First-principles data

Crystal & Symmetry & System & Theory & Remark & Result \\
\hline
HfNbP & Pnma & - & r²SCAN & - & single-crystal elastic constant C44 130 GPa; single-crystal elastic constant C55 85.6 GPa; single-crystal elastic constant C66 139 GPa \\
Tm$_{3}$B$_{5}$O$_{12}$ & Pmna & magnesium dopant on a thulium site, 8i site at (0.14, -0.0, 0.31) & DD-RSH-CAM & further charges may be stable; 4f levels left out & (0/1-) thermodynamic transition level above the valence band edge 2.13 eV; (0/1-) thermodynamic transition level below the conduction band edge 6.82 eV \\
RbMgAsO$_{4}$·6H$_{2}$O & Pmn2$_{1}$ & - & r2SCAN+rVV10 & - & avg. Bader vol. (Rb) 29.1 Å3; avg. Bader vol. (Mg) 4.7 Å3; avg. Bader vol. (H) 1.6 Å3; avg. Bader vol. (As) 8.0 Å3; avg. Bader vol. (O) 17.9 Å3 \\
PbFeO(BO$_{3}$) & Pnma & - & MS2 & - & spin magnetic moment μ$_{S}$ on the iron atom 0.83 μB \\
Mg$_{2}$CoAuN & P4/mmm & - & r²SCAN & - & magnetization M 0.00 μB/atom \\
RbNbSe$_{2}$ & P6$_{3}$/mmc & - & DD-r2SCANH with spin-orbit coupling & - & calculated energy band gap 1.02 eV \\
ZrCr$_{2}$ (110) surface & I4$_{1}$/amd & top layer Zr, then 2 Cr and, on the other side, top layer 2 Cr, then Zr & r²SCAN & - & average surface energy 2.08 J/m^2; mean surface stress (f$_{xx}$ + f$_{yy}$)/2 (tension positive) 0.8 N/m \\
TeSe$_{2}$ & C2 & uniaxial [010] strain of +0.8% & HSE06+D3 & - & unit-cell parameter a 8.002 angstrom; b-axis length 4.412 angstrom; cell length c 5.202 angstrom; density ρ 5.165 g/cm^3; mean nearest-neighbour (NN) spacing 2.440 angstrom; minimum first-shell coordination distance d$_{min}$ of Se 2.380 angstrom \\
Cd4ZnTe5 & Cm & neutral Cd vacancy (site 4 of 4), 30-atom cell, from the pure elements & GGA-PBEsol & doubtful & energy of formation 2.33 eV \\
Cs$_{2}$CuNbSe$_{4}$ & Fddd & - & HSE06+D3 & - & calculated energy band gap 2.59 eV \\
Sc4AuCuAgCd & R-3m & 2 + 2 superlattice & HSE & - & ΔH$_{f}$ -0.44 eV atom⁻¹ \\
In$_{3}$AlP$_{3}$Bi & R3m & - & r²SCAN & - & lowest zone-center optical phonon frequency (negative if imaginary) 49.70 cm^-1; κ$_{l}$,avg (300 K) 11.20 W/mK; κ$_{ph}$(300 K) perpendicular to the c axis 10.21 W/mK; lattice thermal conductivity parallel to c (300 K) 13.18 W/mK; mean κ$_{lat}$ of the monoisotopic crystal at T = 300 K 11.22 W/mK \\